| compound | symmetry | functional | result |
|---|---|---|---|
| Li$_2$YScAg$_2$In$_2$ | P-4m2, #115 | DFT (r2SCAN) | abs. cross section per particle volume (small sphere in water, 400–700 nm) 12 μm²/μm³; abs. cross section per particle volume (small sphere in water, 700–1350 nm) 4.2 μm²/μm³ |
| BaSr2CoO5 | I4/mcm | r2SCAN+U | phonon free energy at 50 K 49 meV atom⁻¹; phonon free energy at 100 K 46 meV atom⁻¹; phonon free energy at 200 K 32 meV atom⁻¹; phonon free energy at 298 K 9 meV atom⁻¹; phonon free energy at 600 K -103 meV atom⁻¹; phonon free energy at 1000 K -307 meV atom⁻¹ |